DFT results

## CrYKCl<sub>6</sub> (C2/c)
r²SCAN+U+rVV10 results
Curie Weiss temperature: 1.0 K

## V<sub>3</sub>OF<sub>7</sub> (C222<sub>1</sub>)
r²SCAN+U results
Curie Weiss temperature: 570 K

## MnSr<sub>3</sub>Si<sub>2</sub>O<sub>8</sub> (P-3m1)
r²SCAN+U results
Curie Weiss temperature: -12 K

## FeNa<sub>2</sub>H<sub>2</sub>F<sub>8</sub> (C2/m)
r²SCAN+U results
Curie Weiss temperature: 1.2 K

## HgRbCsF6 (No. 156)
DFT (r2SCAN) results
Curie Weiss temperature: -14 K

## TiPb<sub>2</sub>CsCl<sub>8</sub> (P-1)
r²SCAN+U+rVV10 results
Curie Weiss temperature: -0.041 K

## MoGdN<sub>3</sub> (C2/c)
DFT (r2SCAN) results
Curie Weiss temperature: -13 K

## MoSrAsO<sub>6</sub> (P312)
r²SCAN+U results
Curie Weiss temperature: -69 K

## BiFeSbO6 (P-3)
r²SCAN+U results
Curie Weiss temperature: -101 K

## NaGdN<sub>4</sub>H<sub>8</sub> (C2/c)
DFT (r2SCAN) results
Curie Weiss temperature: -4.7 K

## TiV4Ga (Cmmm)
DFT (r2SCAN) results
remark: The state that began with all its spins parallel has lost its moments, and lies 35 meV per spin above this order in r2SCAN, which is far less than parallel spins do in the model. So its spins don't follow the model, and none of these values can be relied on
Curie Weiss temperature: -1380 K

## NbVAl (Imma)
DFT (r2SCAN) results
remark: The state that began with all its spins parallel has lost its moments, and lies 11 meV per spin above this order in r2SCAN, which is far less than parallel spins do in the model. So its spins don't follow the model, and none of these values can be relied on
Curie Weiss temperature: -319 K

## RuInSr<sub>2</sub>O<sub>6</sub> (C2/m)
DFT (r2SCAN) results
Curie Weiss temperature: -101 K

## Sr2NiRhO6 (I4/m)
r²SCAN+U results
Curie Weiss temperature: 100 K

## HfMnSb<sub>2</sub>O<sub>8</sub> (Cmmm)
r²SCAN+U results
Curie Weiss temperature: -36 K

## RhSc<sub>6</sub>Se<sub>2</sub> (P-62m)
DFT (r2SCAN) results
Curie Weiss temperature: 12 K

## ZnY<sub>2</sub>Si (P2<sub>1</sub>/m)
DFT (r2SCAN) results
Curie Weiss temperature: 123 K

## Ru<sub>2</sub>MnCr (Amm2)
DFT (r2SCAN) results
Curie Weiss temperature: -1660 K

## Pd<sub>2</sub>RuY<sub>8</sub> (C2/m)
DFT (r2SCAN) results
Curie Weiss temperature: 29 K

## Mn<sub>3</sub>Gd<sub>2</sub>Sb<sub>4</sub>S<sub>12</sub> (P-1)
DFT (r2SCAN) results
Curie Weiss temperature: -58 K

## VTiO<sub>4</sub> (C2/m)
r²SCAN+U results
Curie Weiss temperature: 9.1 K

## K2HgMnCl6 (P-1)
r²SCAN+U+rVV10 results
Curie Weiss temperature: -78 K

## VRb<sub>2</sub>I<sub>4</sub>Br<sub>2</sub> (C2/m)
r²SCAN+U+rVV10 results
Curie Weiss temperature: 15 K

## FeF<sub>3</sub> (Fd-3m)
r²SCAN+U results
Curie Weiss temperature: -492 K
experiment: FeF3 (rhombohedral, R-3c): Curie-Weiss temperature = -610 K (single crystal)

## RuSnAcO<sub>6</sub> (P-31c)
DFT (r2SCAN) results
Curie Weiss temperature: -110 K

## VSn<sub>3</sub>Ba<sub>4</sub>O<sub>12</sub> (I4/mmm)
r²SCAN+U results
Curie Weiss temperature: -0.38 K

## Mn<sub>3</sub>MgF<sub>8</sub> (Pm-3m)
r²SCAN+U results
Curie Weiss temperature: -21 K

## C<sub>12</sub>H<sub>10</sub>MnN<sub>2</sub>O<sub>6</sub> (C2/c)
r²SCAN+rVV10 results
Curie Weiss temperature: -4.5 K

## Co<sub>3</sub>NiO<sub>8</sub> (R-3m)
r²SCAN+U+rVV10 results
Curie Weiss temperature: -65 K

## pyrochlore Mn<sub>2</sub>Hg<sub>2</sub>SF<sub>6</sub>
r²SCAN+U results
Curie Weiss temperature: -56 K

## FeAcTeO<sub>6</sub> (P-31c)
r²SCAN+U results
Curie Weiss temperature: -20 K

## Ta<sub>2</sub>Fe<sub>2</sub>LaSr<sub>3</sub>O<sub>12</sub> (P1)
r²SCAN+U results
Curie Weiss temperature: -25 K